| formula | symmetry | system | method | computed Kane energy at the minimum direct band gap [eV] |
|---|---|---|---|---|
| tetragonal WMgSr2O6 | - | gap: HSE06, wavelength: 589, thickness: 500 | r2SCAN | 0.00 |
| Be2ZnSe3 | Cc | - | r²SCAN+rVV10 | 0.00 |